First-principles data

PBEsol run on Li₃TmCuO₄ (P-1) (remark: 4f moments left out) finished: magnetization M = 0.00 μB per atom
PBE run on LiBO (Pnma) finished: magnetization M = 0.00 μB per atom
r²SCAN+rVV10 run on Ba₂ScHO₃ (I4mm) finished: magnetization M = 0.00 μB per atom
r2SCAN run on Cr₂SeS₂ (P-1) finished: magnetization M = 0.00 μB per atom
HSE06 run on ZnBe₂N₂ (P-4m2) finished: magnetization M = 0.00 μB per atom
PBE run on Ti2AlB2 (P-6m2) finished: magnetization M = 0.00 μB per atom
r²SCAN+rVV10 run on V₃CAs (Cmcm) finished: magnetization M = 0.00 μB per atom
r²SCAN+D4 run on ZnMoTeO6 (P21212) finished: magnetization M = 0.00 μB per atom